{"compound": "Sr6PuO8", "space_group": "Fm-3m", "method": "r2SCAN+U", "energy separation between the spin-up and spin-down valence band maxima [eV]": 1.47, "energy of the other spin channel's band edge above the conduction band minimum [eV]": 1.07}
{"compound": "nickel nitrate", "space_group": "R-3, no. 148", "method": "r2SCAN+U", "energy separation between the spin-up and spin-down valence band maxima [eV]": 0.62, "energy of the other spin channel's band edge above the conduction band minimum [eV]": 0.05}
{"compound": "Mn9(PO4)8", "space_group": "P-1, no. 2", "method": "r2SCAN+U", "energy separation between the spin-up and spin-down valence band maxima [eV]": 0.50, "energy of the other spin channel's band edge above the conduction band minimum [eV]": 0.64}
{"compound": "K2NbBr2Cl4", "space_group": "C2/m, no. 12", "method": "r2SCAN+rVV10", "energy separation between the spin-up and spin-down valence band maxima [eV]": 2.28, "energy of the other spin channel's band edge above the conduction band minimum [eV]": 0.45}
{"compound": "AgGaCr4Se8", "space_group": "F-43m, no. 216", "method": "r2SCAN", "energy separation between the spin-up and spin-down valence band maxima [eV]": 0.01, "energy of the other spin channel's band edge above the conduction band minimum [eV]": 0.70}
{"compound": "Rb4Fe3F12", "space_group": "C2/m", "method": "r2SCAN+U", "energy separation between the spin-up and spin-down valence band maxima [eV]": 2.06, "energy of the other spin channel's band edge above the conduction band minimum [eV]": 1.79}
{"compound": "C12H8CoN10", "space_group": "C2/m", "method": "r2SCAN+rVV10", "energy separation between the spin-up and spin-down valence band maxima [eV]": 0.31, "energy of the other spin channel's band edge above the conduction band minimum [eV]": 0.03}
{"compound": "SrMnO(BO3)", "space_group": "Pnma", "method": "r2SCAN+U", "energy separation between the spin-up and spin-down valence band maxima [eV]": 1.32, "energy of the other spin channel's band edge above the conduction band minimum [eV]": 1.10}
{"compound": "KZn(O2)Cl3", "space_group": "P21/c, no. 14", "method": "r2SCAN+rVV10", "energy separation between the spin-up and spin-down valence band maxima [eV]": 0.24, "energy of the other spin channel's band edge above the conduction band minimum [eV]": 2.45}
{"compound": "K2Na(O2)4", "space_group": "P-1, no. 2", "method": "r2SCAN", "energy separation between the spin-up and spin-down valence band maxima [eV]": 0.60, "energy of the other spin channel's band edge above the conduction band minimum [eV]": 4.20}
{"compound": "UBr2Cl", "space_group": "Cmcm", "method": "r2SCAN+rVV10", "energy separation between the spin-up and spin-down valence band maxima [eV]": 2.74, "energy of the other spin channel's band edge above the conduction band minimum [eV]": 0.72}
{"compound": "Pb2Pu2O7", "space_group": "Cm, no. 8", "method": "r2SCAN+U", "energy separation between the spin-up and spin-down valence band maxima [eV]": 0.00, "energy of the other spin channel's band edge above the conduction band minimum [eV]": 1.31}
{"compound": "Sr2CrWO6", "space_group": "P21/c, no. 14", "method": "r2SCAN+U", "energy separation between the spin-up and spin-down valence band maxima [eV]": 1.24, "energy of the other spin channel's band edge above the conduction band minimum [eV]": 0.83}
{"compound": "Nd12C6I17", "space_group": "C2/c, no. 15", "method": "r2SCAN+rVV10", "energy separation between the spin-up and spin-down valence band maxima [eV]": 0.25, "energy of the other spin channel's band edge above the conduction band minimum [eV]": 0.44}
{"compound": "C7H9CoNO7", "space_group": "P-1", "method": "r2SCAN+U+rVV10", "energy separation between the spin-up and spin-down valence band maxima [eV]": 0.12, "energy of the other spin channel's band edge above the conduction band minimum [eV]": 0.02}
{"compound": "Rb2YNpSe4", "space_group": "P2/m, no. 10", "method": "r2SCAN+rVV10", "energy separation between the spin-up and spin-down valence band maxima [eV]": 1.64, "energy of the other spin channel's band edge above the conduction band minimum [eV]": 0.22}